DFT results

| crystal | space group | case | theory | result | experiment |
|---|---|---|---|---|---|
| AgCuPt | F4̄3m | - | GGA-PBEsol | min. optical phonon freq. at Γ (imag. as negative) 142.4 1/cm; electron mean free path at 300 K 28.35 nm | - |
| Al2PSb | P-4m2 | +1.2% uniaxial strain along [110] | GGA-PBEsol | min. optical phonon freq. at Γ (imag. as negative) 90.33 1/cm; average lattice thermal conductivity at 300 K 32.49 W/mK; κph(300 K) perpendicular to the c axis 36.33 W/mK; phonon thermal conductivity along the c-axis at 300 K 24.81 W/mK; κl,avg (300 K, no isotope scattering) 33.29 W/mK | - |
| C11b Ti₂Pd | - | -0.75% biaxial strain in the (001) plane | GGA-PBEsol | min. optical phonon freq. at Γ (imag. as negative) 158.2 1/cm; basal-plane resistivity due to electron-phonon scattering at 300 K 14.32 uOhm cm; c-axis electron-phonon resistivity at 300 K 17.81 uOhm cm; e-ph coupling constant 0.296; electron mean free path at 300 K 7.891 nm | - |
| Y₂InN₃ | P3̄m1 | - | GGA-PBE | min. optical phonon freq. at Γ (imag. as negative) 90.50 1/cm | - |
| galena (PbS) | - | -1.5% biaxial strain in the (111) plane | GGA-PBEsol | min. optical phonon freq. at Γ (imag. as negative) 70.78 1/cm | - |
| MgCdHgS₃ | P3m1 | - | LDA | min. optical phonon freq. at Γ (imag. as negative) 27.67 1/cm | - |
| hexagonal close-packed Ti | - | -0.8% biaxial strain in the (0001) plane | PET-MAD-S 1.6 (machine-learned potential) | min. optical phonon freq. at Γ (imag. as negative) 120.7 1/cm | - |
| anatase-type ZrO₂ | I4₁/amd | - | GGA-PBEsol | min. optical phonon freq. at Γ (imag. as negative) 128.2 1/cm; average high-frequency dielectric constant 4.477; average lattice thermal conductivity at 300 K 11.47 W/mK; κph(300 K) perpendicular to the c axis 14.04 W/mK; κl,avg (300 K, no isotope scattering) 11.57 W/mK; isotropically averaged refractive index n(λ → ∞) 2.116 | ZrO2 (phase not stated): electronic permittivity 4.8 (refractive index squared), thermal conductivity 2 W/(m K) (273 to 1473 K), thermal conductivity 1.97 W/(m K) (crucible material), refractive index 2.14 (at 760 nm) |